DFT results

We ran r2SCAN on Ba₂GaIn (P4/mmm, #123) and found that its field gradient Vzz (Ga) is 0.01 ×10²¹ V/m².

We ran r2SCAN+rVV10 on CdI₈Na₃Rb₃ (R3̄m, #166) and found that its field gradient Vzz (Rb) is -3.12 ×10²¹ V/m², its field gradient's asymmetry (Rb) is 0.00, its quadrupole coupling size (Rb) is 10.1 MHz, its highest NQR line (Rb) is 5.03 MHz, its field gradient Vzz (Na) is 0.17 ×10²¹ V/m² and its field gradient's asymmetry (Na) is 0.33.